Simulation summary

[DFT-LDA] C4H12Si (Pnma): mean electron mass = 0.60 electron masses
[r²SCAN] YCdInS4 (Imma): energy above hull = 31 meV/atom, cohesive energy = 4.13 eV/atom, density = 4.32 g/cm³
[HSE06 with spin–orbit coupling] AlAs0.625P0.375/GaP0.25Sb0.75 on In0.25Ga0.75As(001): electron barrier from the first layer into the second = 0.426 eV, hole barrier from the first layer into the second = -1.31 eV, theoretical first layer's gap = 1.74 eV, theoretical second layer's gap = 0.863 eV
[r2SCAN+rVV10 with HSE06 band edges] Sb2Te3(0001) covered by BaMg2Sb2(0001), lattice match 2: valence offset (film less substrate) = 0.386 eV, conduction offset (film less substrate) = 1.34 eV
[r2SCAN shifted to the HSE06 gap] PbCdZnF6 (P-31c): onset of direct absorption at 1 per μm = 5.66 eV, theoretical onset above band gap = 0.49 eV, onset of direct absorption at 10 per μm = 6.01 eV, direct absorption at 589 nm = 0.00 per μm, efficiency of an ideal solar cell 0.5 μm thick by direct absorption = 0.0 %
[r²SCAN] Fe3Pd8 (C2/m): shear modulus = 60.4 GPa, Young's modulus = 163 GPa, Poisson ratio = 0.35, density = 10.7 g/cm³, hydrostatic bulk modulus = 183 GPa, universal anisotropy index = 1.6
[r2SCAN with HSE06 band edges] ilmenite-type MgGeO3 (R-3), Ge on Mg's site (remark: further charges may be stable): zero phonon line (hole capture at charge 0) = 3.91 eV, relaxation energy (hole capture at charge 0) = 1.16 eV, mean phonon energy (hole capture at charge 0) = 68 meV, lower bound on the Huang Rhys factor (hole capture at charge 0) = 16.9, emission peak if radiative (hole capture at charge 0) = 2.76 eV
[r²SCAN] Y3Rh4 (R-3): unscreened plasma energy of free electrons = 2.75 eV, lowest plasmon = 11.11 eV, plasmonic quality −ε1/ε2 at 633 nm = 0.06, sunlight absorbed by an opaque piece = 44 %, daylight through a 10 nm film = 28 %, width of hyperbolic range = 0.00 eV
[r²SCAN] V2MoFe (P4/mmm): resistivity times mean free path along worst axis = 10.4 ×10⁻¹⁶ Ω m², spin polarisation of current = -23 %
[r²SCAN] lithium tetracyanoborate (LiBC4N4) (P-43m): bulk over shear modulus = 5.36, longitudinal sound speed = 5.53 km/s, transverse sound speed = 2.14 km/s, mean sound speed = 2.43 km/s, Debye temperature = 283 K, minimum lattice thermal conductivity = 0.84 W/(m K)
[r2SCAN+rVV10 shifted to the HSE06 gap] Fr2ZnSe2 (Ibam): refractive index at long wavelengths = 2.14, electronic permittivity = 4.57, refractive index at 589 nm = 2.25, birefringence at long wavelengths = 0.086, birefringence at 589 nm = 0.096, Abbe number = 12
[r2SCAN+rVV10] (112) Y2C2Te surface (Cmcm): surface energy = 1.12 J/m²
[r²SCAN] MgMnCr4Se8 (F-43m): effective density of valence states at 300 K = 1.6e+20 per cm³, distance to the next valence band of its spin = 0.00 eV, distance to the valence top of the other spin = 0.58 eV
[B3LYP] Ba6BiB3S12 (P21/c) (remark: it relaxed far from the starting structure): theoretical band gap = 3.90 eV
[SevenNet-l3i5 (machine-learned potential)] Pb2CuS3 (Immm): energy of formation = -0.32 eV per atom
[r²SCAN] SrHf4(PO4)6 (R-3): mean electron mass = 9.50 electron masses
[GGA-PBEsol] Cu2SnSeTe2 (Cmc21): volume = 26.2 Å³ per atom
[r²SCAN] TlYbS2 (R-3m): field gradient Vzz (Tl) = -7.36 ×10²¹ V/m², field gradient's asymmetry (Tl) = 0.08, field gradient Vzz (S) = 4.31 ×10²¹ V/m², field gradient's asymmetry (S) = 0.05, quadrupole coupling size (S) = 7.23 MHz, highest NQR line (S) = 3.62 MHz
[r²SCAN] PrPdSb (P63/mmc): states at Fermi level with spin-orbit coupling = 0.34 per eV per atom
[MACE-MPA-0 (machine-learned potential)] MgLaAlO4 (Aem2) (remark: without LO-TO splitting): top optical phonon = 754 cm⁻¹
[r²SCAN] Hf4CoC2 (Cmcm): bulk modulus = 181 GPa
[r²SCAN] NbPtAu (Cmcm): shear modulus = 81.0 GPa, Young's modulus = 217 GPa, Poisson ratio = 0.34, density = 16.3 g/cm³, hydrostatic bulk modulus = 222 GPa, universal anisotropy index = 0.55
[DFT-LDA] (310) La2Rh2Cd surface (P4/mbm): surface energy = 1.10 J/m²
[r2SCAN+rVV10] ZnAl2O4(100)/Ba2ZnN2(001) stack: work of separation = 1.97 J/m², shortest distance across = 1.81 Å, interface dipole = 3.43 eV